DFT results

Li$_{2}$PbGeS$_{4}$ (I$\bar{4}$2m, #121); r2SCAN+rVV10; net magnetic moment 0.00 μB/formula unit
Cu4Mn2SiGeS8 (Pm); DFT-r2SCAN (remark: another spin order may be lower); total spin moment 10.00 μB/formula unit
HfNi$_{7}$ (P$\bar{6}$m2, #187); DFT-PBEsol (remark: another spin order may be lower); net moment 1.09 μB/formula unit
La2TiNiO6 (P4/mmm); DFT-PBEsol (remark: another spin order may be lower); net moment per formula unit 0.62 μB
trinickel silicide (P6$_{3}$/mmc, #194); DFT-r2SCAN; total spin moment 0.00 μB per formula unit
KCuNiF$_{6}$ (F$\bar{4}$3m, #216); r2SCAN+U; magnetic moment per formula unit 0.00 μB
VMo$_{2}$O$_{5}$ (Cc, #9); r2SCAN+U; net moment 2.0 μB/formula unit
Zr$_{5}$AgHg$_{2}$ (I4/mcm, #140); DFT-r2SCAN; net moment per formula unit 3.95 μB
BiMg$_{2}$Se$_{3}$F (R$\bar{3}$, #148); r2SCAN+rVV10; total magnetic moment 0.00 μB per formula unit
Ag$_{2}$FeGeSe$_{4}$ (Pc, #7); DFT-r2SCAN; net magnetic moment 0.00 μB/formula unit
NbTe2 (R-3m); r2SCAN+rVV10; total spin moment 0.14 μB/formula unit
Rb$_{16}$SrHg$_{7}$F$_{32}$ (P4/mmm, #123); DFT-r2SCAN; magnetic moment 0.00 μB/formula unit
Sr$_{2}$Y$_{2}$O$_{5}$ (P2$_{1}$/m, #11); DFT-r2SCAN; magnetic moment 0.00 μB per formula unit
TlAg$_{4}$In$_{3}$S$_{8}$ (P$\bar{4}$m2, #115); r2SCAN+rVV10; magnetic moment 0.00 μB per formula unit
Na3ScCr2O6 (C2/m); r2SCAN+U; total spin moment 0.00 μB per formula unit
CdCl₄Mg (P2/m); r2SCAN+rVV10; magnetic moment 0.00 μB per formula unit
Al(SO$_{4}$)F (Pna2$_{1}$, #33); DFT-HSE06; net magnetic moment 0.00 μB/formula unit
CoCu$_{2}$SiSe$_{4}$ (I$\bar{4}$2m, #121); PBEsol+SOC (remark: not the ground state); magnetic moment 2.90 μB per formula unit
Cu2Sb-type manganese aluminum germanide; DFT-PBE; net moment per formula unit 1.77 μB
Sr$_{7}$PbCu$_{24}$O$_{32}$ (Pmmm, #47); r2SCAN+U; net moment 0.00 μB/formula unit
NaBa$_{4}$Ge$_{2}$ON$_{5}$ (P$\bar{1}$, #2); DFT-r2SCAN; magnetic moment per formula unit 0.00 μB
Ba$_{3}$Mn$_{2}$WO$_{9}$ (P6$_{3}$/mmc, #194); PBE+U (remark: another spin order may be lower); total spin moment 8.00 μB/formula unit
RbCuSe (P$\bar{6}$m2, #187); r2SCAN+rVV10; magnetic moment 0.00 μB/formula unit
YC$_{7}$ (C2/m, #12); DFT-r2SCAN; magnetic moment per formula unit 0.00 μB